Computed values

Al<sub>3</sub>AuPd<sub>2</sub> in P4/mmm, tetragonal | r²SCAN | V<sub>zz</sub> at the Pd nucleus 0.25 ×10²¹ V/m² | asymmetry parameter of the electric field gradient at Pd 0.00 | size of the Pd NMR quadrupolar coupling C<sub>Q</sub> 3.96 MHz | highest Pd NQR frequency 1.19 MHz
Ti<sub>3</sub>Y in P6<sub>3</sub>/mmc, hexagonal, at the lattice parameters of YZr<sub>3</sub> | PBEsol+DMFT | largest long-lived d-shell local moment in the paramagnetic state 0.402 μ_B | instantaneous d-shell moment (maximum over sites) 1.743 μ_B | QP mass enhancement 1.347